Simulation summary

Compound, Space group, Case, Method, Remark, Result
P4SeS, P-1, -, rVV10, -, lowest zone-center optical phonon frequency (negative if imaginary) 51.99 cm-1
Ag3TaS3Te, #160, -, DFT-PBEsol, -, "lowest zone-center optical phonon frequency (negative if imaginary) 45.00 cm-1; relative permittivity ε_r (electronic contribution, averaged over directions) 5.737; average lattice thermal conductivity at 300 K 2.780 W m⁻¹ K⁻¹; phonon thermal conductivity κ_ph in the plane normal to c at 300 K 2.857 W m⁻¹ K⁻¹; c-axis κ_lat at 300 K 2.628 W m⁻¹ K⁻¹; mean κ_lat of the monoisotopic crystal at T = 300 K 2.792 W m⁻¹ K⁻¹"
NiCu4, #87, -, DFT-HSE06, -, lowest zone-center optical phonon frequency (negative if imaginary) 154.7 cm-1
Ca2Ni3, #164, -, DFT-PBEsol, -, lowest zone-center optical phonon frequency (negative if imaginary) 84.05 cm-1
hexagonal Al4SiC4, -, "uniaxial strain ∥ [11-20]: +2.25%, transverse dimensions constant", r²SCAN+D3(BJ)-ATM, -, "lowest zone-center optical phonon frequency (negative if imaginary) 84.76 cm-1; relative permittivity ε_r (electronic contribution, averaged over directions) 7.191; mean long-wavelength refractive index 2.682"
ZrNb2Mn, P4/mmm, -, SevenNet-l3i5 (machine-learned potential), -, lowest zone-center optical phonon frequency (negative if imaginary) 91.91 cm-1
Sn2Si2Ge, R3m, -1.6% uniaxial strain along [0001], PET-OMat-S (machine-learned potential), -, lowest zone-center optical phonon frequency (negative if imaginary) 35.36 cm-1
CdAsSe3, #148, -, HSE06+D3(BJ), -, lowest zone-center optical phonon frequency (negative if imaginary) 29.08 cm-1
SnSi4Ge2C, Cm, -1.5% biaxial strain in the (001) plane, DFT-PBEsol, -, lowest zone-center optical phonon frequency (negative if imaginary) 51.01 cm-1
A-type lanthanum oxide, -, +3.6% [0001]/[11-20] shear strain, DFT-r2SCAN, -, lowest zone-center optical phonon frequency (negative if imaginary) 100.3 cm-1; average lattice thermal conductivity at 300 K 3.694 W m⁻¹ K⁻¹; phonon thermal conductivity κ_ph in the plane normal to c at 300 K 3.821 W m⁻¹ K⁻¹; c-axis κ_lat at 300 K 3.439 W m⁻¹ K⁻¹; mean κ_lat of the monoisotopic crystal at T = 300 K 3.695 W m⁻¹ K⁻¹
ScKF4, #123, -, SevenNet-0 (machine-learned potential), -, lowest zone-center optical phonon frequency (negative if imaginary) 122.3 cm-1
ZnPbSn2P3Sb, #1, -, PET-OMAD-S (machine-learned potential), -, lowest zone-center optical phonon frequency (negative if imaginary) 49.83 cm-1
ordered Hg0.25Cd0.75Te, #38, constrained to the HgZn3Te4 lattice, CHGNet 0.3.0 (machine-learned potential), -, lowest zone-center optical phonon frequency (negative if imaginary) -28.84 cm-1
Sr2CaRuSe6, #87, -, SevenNet-0 (machine-learned potential), -, lowest zone-center optical phonon frequency (negative if imaginary) 20.96 cm-1
CuNb5, #65, -, DFT-PBEsol, -, lowest zone-center optical phonon frequency (negative if imaginary) 111.9 cm-1
InGaPSb, #160, uniaxial [0001] strain of +3.6%, DFT-PBEsol, -, lowest zone-center optical phonon frequency (negative if imaginary) 33.21 cm-1
irarsite (IrAsS), P213, -, DFT-PBEsol, -, "lowest zone-center optical phonon frequency (negative if imaginary) 127.7 cm-1; relative permittivity ε_r (electronic contribution, averaged over directions) 15.50; mean long-wavelength refractive index 3.937; birefringence (n_e − n_o) 0.000"
BaSrAl2Ga2O8, #147, "(0001) in-plane biaxial strain of +1%, no out-of-plane cell relaxation", DFT-PBEsol, -, "lowest zone-center optical phonon frequency (negative if imaginary) 42.62 cm-1; relative permittivity ε_r (electronic contribution, averaged over directions) 3.315; mean long-wavelength refractive index 1.821; birefringence (n_e − n_o) -0.056"
H4NF-I, -, under 9 GPa, DFT-PBEsol, -, lowest zone-center optical phonon frequency (negative if imaginary) -94.44 cm-1
CuGaI4, #82, under 0.5 GPa, DFT-r2SCAN, -, lowest zone-center optical phonon frequency (negative if imaginary) 42.90 cm-1
Sr2Li2CoO2S2, #139, -, DFT-PBEsol, -, lowest zone-center optical phonon frequency (negative if imaginary) 100.3 cm-1
AlB2-type titanium diboride, #191, "biaxial ε_∥ = -1.2%, (10-10) plane", DFT-r2SCAN, -, lowest zone-center optical phonon frequency (negative if imaginary) 528.3 cm-1
HfO2 (hafnium oxide), #137, -, DFT-PBEsol, doubtful: two programs disagree under PBEsol, lowest zone-center optical phonon frequency (negative if imaginary) 78.05 cm-1
ZrSi2C3, #44, -, DFT-PBEsol, -, lowest zone-center optical phonon frequency (negative if imaginary) 167.2 cm-1
KS (dipotassium disulfide), #194, -, Hartree-Fock, -, lowest zone-center optical phonon frequency (negative if imaginary) 50.35 cm-1
ZrZnNi4, #216, under 2.5 GPa, DFT-r2SCAN, -, lowest zone-center optical phonon frequency (negative if imaginary) 98.46 cm-1
In (indium), #63, -, DFT (LDA), -, lowest zone-center optical phonon frequency (negative if imaginary) 25.69 cm-1
HfV3Ga2N2, #156, -, SevenNet-0 (machine-learned potential), -, lowest zone-center optical phonon frequency (negative if imaginary) 53.76 cm-1
SrRhNi, #74, -, SevenNet-0 (machine-learned potential), -, lowest zone-center optical phonon frequency (negative if imaginary) 63.85 cm-1
InAl2BN4, P-42m, -, DFT-r2SCAN, -, lowest zone-center optical phonon frequency (negative if imaginary) 214.9 cm-1; average lattice thermal conductivity at 300 K 43.65 W m⁻¹ K⁻¹; phonon thermal conductivity κ_ph in the plane normal to c at 300 K 45.85 W m⁻¹ K⁻¹; c-axis κ_lat at 300 K 39.25 W m⁻¹ K⁻¹; mean κ_lat of the monoisotopic crystal at T = 300 K 44.02 W m⁻¹ K⁻¹
Ca2Ge4AsP3, #6, +6.75% [010]/[001] shear strain, r²SCAN+rVV10, -, lowest zone-center optical phonon frequency (negative if imaginary) 62.98 cm-1
Sn2SiC, P3m1, -1% uniaxial strain along [0001], DFT-r2SCAN, -, lowest zone-center optical phonon frequency (negative if imaginary) 58.37 cm-1